With r2SCAN, we obtain for TaMn2Ga5 (I4/mmm, #139) a number of electrons in occupied 4p states per Ga atom of 2.2 and a centre of gravity of the occupied Ga 4p states with respect to the Fermi energy of -4.59 eV.

With r2SCAN+rVV10, we obtain for HfCl4 (P2/c, #13) a number of electrons in occupied 5d states per Hf atom of 2.4, a number of electrons in occupied 3p states per Cl atom of 5.3 and a Cl 3p-band center vs. VBM (occupied states) of -1.59 eV.

Calculations on Ba4Ag2O (P21/m, #11) with r2SCAN yield a number of electrons in occupied 5p states per Ba atom of 5.9, a centre of gravity of the occupied Ba 5p states with respect to the Fermi energy of -14.36 eV, a number of electrons in occupied 4d states per Ag atom of 9.9, a centre of gravity of the occupied Ag 4d states with respect to the Fermi energy of -4.89 eV, a number of electrons in occupied 2p states per O atom of 5.3 and a centre of gravity of the occupied O 2p states with respect to the Fermi energy of -3.96 eV.

With r2SCAN, we obtain for Ca3Au4Zn4 (Immm, #71) a number of electrons in occupied 5d states per Au atom of 9.8, a centre of gravity of the occupied Au 5d states with respect to the Fermi energy of -4.87 eV, a number of electrons in occupied 3d states per Zn atom of 10 and a centre of gravity of the occupied Zn 3d states with respect to the Fermi energy of -7.54 eV.

With r2SCAN, we obtain for Ag4GeP10 (R3m, #160) a number of electrons in occupied 3p states per P atom of 3.5 and a centre of gravity of the occupied P 3p states with respect to the Fermi energy of -4.52 eV.

Calculations on C18H10Cl2O2 (P-1, #2) with r2SCAN+rVV10 yield a number of electrons in occupied 2p states per C atom of 2.7, a C 2p-band center vs. VBM (occupied states) of -4.70 eV, a number of electrons in occupied 1s states per H atom of 0.7, a H 1s-band center vs. VBM (occupied states) of -5.61 eV, a number of electrons in occupied 2p states per O atom of 4.5 and an O 2p-band center vs. VBM (occupied states) of -3.66 eV.

With r2SCAN, we obtain for SrZnO2 (Pna21, #33) a number of electrons in occupied 3d states per Zn atom of 9.9, a Zn 3d-band center vs. VBM (occupied states) of -4.31 eV, a number of electrons in occupied 2p states per O atom of 5.4 and an O 2p-band center vs. VBM (occupied states) of -1.67 eV.

Calculations on KInZrF6 (P-31c) with r2SCAN yield a number of electrons in occupied 4d states per Zr atom of 1.5, a Zr 4d-band center vs. VBM (occupied states) of -4.90 eV, a number of electrons in occupied 2p states per F atom of 5.6 and a F 2p-band center vs. VBM (occupied states) of -3.88 eV.

With r2SCAN, we obtain for Sc3ZrSn2C2 (P3m1) a number of electrons in occupied 2p states per C atom of 3.5 and a centre of gravity of the occupied C 2p states with respect to the Fermi energy of -2.47 eV.

With r2SCAN+rVV10, we obtain for Bi2Ge3S6 (R3m) a number of electrons in occupied 3p states per S atom of 4.5 and a centre of gravity of the occupied S 3p states with respect to the Fermi energy of -3.87 eV.

Calculations on TaNi12Ga3 (P4/mmm, #123) with r2SCAN yield a number of electrons in occupied 5d states per Ta atom of 4.1, a centre of gravity of the occupied Ta 5d states with respect to the Fermi energy of -3.65 eV, a number of electrons in occupied 3d states per Ni atom of 8.8, a centre of gravity of the occupied Ni 3d states with respect to the Fermi energy of -2.02 eV, a number of electrons in occupied 4s states per Ga atom of 1.3 and a centre of gravity of the occupied Ga 4s states with respect to the Fermi energy of -7.42 eV.

Calculations on TlAcGeS4 (P21/m) with r2SCAN+rVV10 yield a number of electrons in occupied 4s states per Ge atom of 1.1, a Ge 4s-band center vs. VBM (occupied states) of -9.64 eV, a number of electrons in occupied 4p states per Ge atom of 2.2, a number of electrons in occupied 3p states per S atom of 4.6 and a S 3p-band center vs. VBM (occupied states) of -1.79 eV.